Crystal & Functional & Remark & Result \\
\hline
amorphous Al0.74Si0.19B0.07O0.732N0.575 & r²SCAN with HSE06's shift & a learned potential made the glass & calculated Tauc gap 4.893 eV; refractive index at 633 nm 1.838 \\
amorphous Ge28Sb7Si6Te59 & r²SCAN with HSE06's shift & a learned potential made the glass; this method failed a lab check: Tauc gap, between like materials & calculated Tauc gap 0.563 eV \\
amorphous Sb55Ge13Te32 & r²SCAN with HSE06's shift & a learned potential made the glass; this method failed a lab check: Tauc gap, between like materials & calculated Tauc gap 0.362 eV \\
amorphous Ga27Te59Se14 & r²SCAN with HSE06's shift & a learned potential made the glass; this method failed a lab check: Tauc gap, between like materials & calculated Tauc gap 0.955 eV \\